First-principles data

Formula	Space group	Theory	Result
La<sub>7</sub>Rh<sub>3</sub>	P6<sub>3</sub>mc	DFT-r2SCAN	volume of the unit cell (20 atoms) 588.0 Å³
Rh<sub>21</sub>B<sub>6</sub>Sn<sub>2</sub>	Fm-3m	MACE-MPA-0 (machine-learned potential)	unit-cell volume (116 atoms) 1481 Å³
NbFe2Pt3	P4/mmm	DFT-r2SCAN	conventional cell volume (6 atoms) 88.02 Å³; volume per atom 14.67 Å³
Cs<sub>2</sub>KInBi<sub>2</sub>	Ibam	DFT-PBE	volume of the conventional unit cell (24 atoms) 1145 Å³; volume per atom 47.69 Å³
monoclinic InGaO<sub>3</sub>	-	MACE-MPA-0 (machine-learned potential)	volume of the unit cell (Z = 4) 257.2 Å³
face-centered cubic hafnium	-	PET-OMAD-S (machine-learned potential)	unit cell volume (4 atoms) 86.55 Å³; volume per atom 21.64 Å³
ordered K<sub>0.5</sub>Na<sub>0.5</sub>NbO<sub>3</sub>	R3m	DFT-PBEsol	cell volume V (hexagonal axes, 30 atoms) 378.3 Å³
Sc<sub>2</sub>SnO<sub>5</sub>	Cmc2<sub>1</sub>	DFT-r2SCAN	cell volume V 426.6 Å³; number of formula units Z 4
Sc<sub>4</sub>As<sub>2</sub>S<sub>3</sub>	P2<sub>1</sub>/m	r²SCAN+rVV10	unit cell volume 379.3 Å³; number of atoms in the cell 18
CuRuO<sub>5</sub>	P2<sub>1</sub>/c	r²SCAN+rVV10	cell volume V (28 atoms) 284.2 Å³
Ti<sub>2</sub>RuSi<sub>2</sub>	P4/mbm	SG4	volume of the conventional unit cell (10 atoms) 142.9 Å³; volume per atom 14.29 Å³
Ba2InSbSe5	Cmc21	DFT-r2SCAN	volume of the conventional unit cell (36 atoms) 1102 Å³